Calculations on the (10-11) facet of ZrMgO<sub>3</sub> (R-3) (8.8 Å slab) with EV93 yield a calculated bandgap of 3.91 eV.

With r²SCAN, we obtain for CaO<sub>2</sub> (C2/c) a volume per atom of 12.3 Å³ per atom.